Simulation summary

Task: estimate the HSE06 result for LaCoSi (I4₁md, tetragonal) (lattice fixed to that of LaPdSi) (remark: without LO-TO splitting).
Answer: highest zone-center phonon frequency 258 cm-1

Task: estimate the r2SCAN+rVV10 result for C₈H₁₁NO₇ (P1̄, triclinic) (remark: without LO-TO splitting).
Answer: highest zone-center phonon frequency 3761 cm-1